{"formula": "ordered AgAl0.5Ga0.5Se2", "sg": "I-4, tetragonal", "case": "-0.8% (001) biaxial strain", "xc": "r2SCAN meta-GGA", "strain normal to the (001) plane [%]": 1.170}
{"formula": "TiAl3-type Pt3V", "case": "+1.2% (001) biaxial strain", "xc": "DFT (PBEsol)", "strain normal to the (001) plane [%]": -1.418}